Calculated properties

When Co3NiZr2 (R-3m, rhombohedral) is calculated with r2SCAN meta-GGA, the shear modulus is 66.0 GPa, the Young's modulus is 174 GPa, the Poisson ratio is 0.32, the density is 8.26 g/cm³, the hydrostatic bulk modulus is 156 GPa and the universal anisotropy index is 0.31.

We ran SOGGA on Cd4Zn2S3Te3 (P3m1) and found that its formation energy is -0.5 eV per atom.

We ran AFQMC on cohesion (against r2SCAN) on ordered Ba0.5Ca0.5F2 (Cmc2_1, orthorhombic) and found that its correction by AFQMC to the cohesive energy is -0.10 eV per atom.

When Bi2InTe4 (R-3m) is calculated with r2SCAN+rVV10, the barrier to sliding is 2.50 meV/Å² and the barrier to sliding, at the harder gap if there are two is 2.50 meV/Å².

When C17H16N2O4 (P-1, triclinic) is calculated with r2SCAN+rVV10, the distance to the next valence band is 0.01 eV.

We ran r2SCAN meta-GGA on OScSr (Cmcm, orthorhombic) and found that its density is 3.09 g/cm³, its energy above competing phases is 100 meV/atom, its cohesive energy is 4.93 eV/atom and its states at Fermi level is 0.44 per eV per atom.

We ran r2SCAN meta-GGA on a (11-23) slab of lambda-Fe2W and found that its surface energy is 3.0 J/m².

We ran HSE12s on Ba replacing Ca (Ba_Ca) in Ca2PtRh3 (R-3m, rhombohedral) (1/8 substitution) and found that its density of states within about 0.4 eV of the Fermi level is 0.498 states/eV per atom.

When HoK3Se6Y2 (C2/m, monoclinic) is calculated with r2SCAN+rVV10 shifted to the HSE06 gap (remark: 4f levels left out), the onset of direct absorption at 1 per μm is 3.60 eV, the calculated onset above band gap is 0.85 eV, the onset of direct absorption at 10 per μm is 3.68 eV, the direct absorption at 589 nm is 0.00 per μm and the efficiency of an ideal solar cell 0.5 μm thick by direct absorption is 0.7 %.

We ran r2SCAN + spin-orbit coupling on free carriers (electrons) in AlBiMg2O6 (R3, rhombohedral) and found that its highest power factor over relaxation time (300 K) is 2.6 ×10¹⁰ W/(m K² s), its highest power factor over relaxation time (600 K) is 6.9 ×10¹⁰ W/(m K² s) and its highest power factor over relaxation time (900 K) is 12 ×10¹⁰ W/(m K² s).

When β-O5V2 ((001) plane strained biaxially by +1%) is calculated with r2SCAN+D3(BJ), the hole mass (harmonic mean over directions) is 2.227 m_e, the energy relative to the unstrained cell is 1.741 meV/atom and the mean in-plane stress, positive in tension is 2.717 GPa.

We ran HSE06 hybrid DFT on SrMgGe3 (Cmcm) and found that its density of states within about 0.2 eV of the Fermi level is 0.265 states/eV per atom.

We ran r2SCAN+rVV10 on Pmmn Cu3Ge(100) on R-3c Ni3C(01-12) and found that its work of separation is 3.49 J/m², its shortest distance across is 2.31 Å and its contact potential is 0.30 eV.

We ran r2SCAN meta-GGA on a (012) slab of GdO3Y (Pnma, orthorhombic) (terminated by YO over O, from the bulk band edges) and found that its surface ionization energy is 4.9 eV.

We ran PBE0 on ordered Hg0.5Cd0.5Te (P6_3mc, hexagonal) (lattice parameters set to HgZnTe2 values) and found that its calculated smallest direct gap is 1.537 eV.

When holes in the valence band of GeInSe3 (P-31m, trigonal) is calculated with r2SCAN + spin-orbit coupling (remark: The undoped crystal's own electrons and holes change the coefficient by 10 μV/K or more up to 10¹⁸ per cm³ at 900 K, and the second set's often at heavier doping and lower temperature too. Those values hang on the gap, and on giving electrons and holes the same relaxation time. r2SCAN usually makes a gap too narrow. HSE06 gives these bands a gap of 1.38 eV), the Seebeck coefficient at 300 K (doping 1e+18 per cm³) is 611 μV/K, the Seebeck coefficient at 300 K (doping 1e+19 per cm³) is 413 μV/K, the Seebeck coefficient at 300 K (doping 1e+20 per cm³) is 217 μV/K and the Seebeck coefficient at 300 K (doping 1e+21 per cm³) is 57 μV/K.

When B2CaCoRu (I-4m2, tetragonal) is calculated with r2SCAN meta-GGA, the electrons per atom (filled shells, Co 3d) is 7.9, the band centre from the Fermi level (filled shells, Co 3d) is -1.82 eV, the electrons per atom (filled shells, Ru 4d) is 7.4, the band centre from the Fermi level (filled shells, Ru 4d) is -3.29 eV, the electrons per atom (filled shells, B 2p) is 2.5 and the band centre from the Fermi level (filled shells, B 2p) is -3.39 eV.

We ran r2SCAN meta-GGA on F8K2PuSr (I-4m2, tetragonal) and found that its energy above hull is 9 meV/atom, its cohesive energy is 4.90 eV/atom, its density is 4.76 g/cm³ and its formation energy with spin-orbit coupling is -3.746 eV/atom.

We ran r2SCAN meta-GGA on Ni3Y3Zn8 (Immm, orthorhombic) and found that its states at the Fermi level is 0.48 per eV per atom.

When Co8Mg3Zr (R3m, rhombohedral) is calculated with r2SCAN meta-GGA, the mean Bader basin volume (Mg) is 5.6 Å³, the mean Bader basin volume (Zr) is 14.3 Å³ and the mean Bader basin volume (Co) is 16.3 Å³.

When a (111) slab of B4IrRu4Y2 (Fmmm, orthorhombic) (terminated by a half layer of Ru over Y) is calculated with r2SCAN meta-GGA, the tensile surface stress averaged over directions is 1.5 N/m.

We ran r2SCAN with HSE06 band edges on F replacing S (F_S) in S3Tb2 (Pnma, orthorhombic) (4c position, (x, y, z) = (0.27, 0.25, 0.2)) (remark: 4f levels left out) and found that its transition level above valence band (+1/0) is 1.30 eV and its transition level below conduction band (+1/0) is 0.02 eV.

When Pb2HgSSe2 (Cmc21) is calculated with HSE06 hybrid DFT, the calculated band gap is 0.8 eV.

When CuLa2S5Y (Pnma, orthorhombic) is calculated with r2SCAN meta-GGA, the electron density of states mass is 0.76 m_e, the effective density of conduction states at 300 K is 1.7e+19 per cm³, the distance to the next conduction band is 0.19 eV, the hole mass is 2.4 m_e, the hole density of states mass is 2.7 m_e and the effective density of valence states at 300 K is 1.1e+20 per cm³.

We ran r2SCAN meta-GGA on Rh3B (Cmcm) and found that its states at the Fermi level is 0.96 per eV per atom.

We ran r2SCAN+U on EuMg3N4Si (I4_1/a, tetragonal) and found that its Curie temperature is 18 K.

We ran HSE06+D3 on C2H2Cl4 (P21/c) and found that its calculated band gap is 7.0 eV.

When Sc4CuZn2Al (R-3m) is calculated with r2SCAN meta-GGA, the elastic constant (C11) is 163 GPa, the elastic constant (C12) is 57.2 GPa, the elastic constant (C13) is 33.8 GPa, the elastic constant (C33) is 187 GPa, the elastic constant (C44) is 43.4 GPa and the elastic constant (C14) is -21.7 GPa.

We ran r2SCAN+U on a (100) slab of FMnO4P (P-1, triclinic) (terminated by a half layer of Mn over F, from the bulk band edges) and found that its surface ionization energy is 8.0 eV.

We ran r2SCAN with HSE06 band edges on a Cl-on-O antisite defect (Cl_O) in heidornite (B5Ca3ClH2Na2O18S2) (8f position, fractional coordinates 0.22, 0.03, 0.39, synthesis conditions most favouring the defect) and found that its formation energy with Fermi level at valence band top (charge +1) is -0.28 eV, its formation energy with Fermi level at valence band top (charge 0) is 4.54 eV and its formation energy with Fermi level at valence band top (charge -1) is 9.00 eV.

We ran r2SCAN meta-GGA on the (11-20) surface of YMgAl (P-62m) and found that its surface energy is 1.2 J/m².

When Cr3Cu2NbS8 (R-3m, rhombohedral) is calculated with r2SCAN meta-GGA, the volume is 18 Å³ per atom.